Formula  Symmetry  Theory  Result
Sc2MnRu3  P-3m1  PET-OMat-S (machine-learned potential)  volume of the unit cell 92.12 Å³; number of formula units Z 1; volume per atom 15.35 Å³
Ca3 Pt1 Tl1  Pmc2_1  r2SCAN  unit cell volume 280.0 Å³; number of formula units Z 2